Simulation summary

We ran DFT-r2SCAN on PtAgAu [C2/m, no. 12] and found that its minimum Pt–Pt interatomic distance is 2.78 Å, its minimum Ag–Ag interatomic distance is 2.81 Å and its minimum platinum–gold bond distance d_min is 2.81 Å.
We ran DFT-r2SCAN on Hf₂MnSi₂ [P4/mbm, no. 127] and found that its density of states at the Fermi energy is 0.42 per eV per atom.
When amorphous Si91C9 at 2.411 g/cm³ is calculated with r2SCAN+rVV10 (remark: a learned potential made the glass), the modulus of elasticity is 128.811 GPa, the average bond length is 2.282 Å, the energy of formation is 0.282 eV per atom and the hydrostatic pressure is -0.253 GPa.
We ran DFT-r2SCAN on Cr₂Pd₈Ge [Immm, no. 71] and found that its minimum palladium–germanium bond distance d_min is 2.38 Å, its minimum chromium–palladium bond distance d_min is 2.68 Å and its minimum Pd–Pd interatomic distance is 2.70 Å.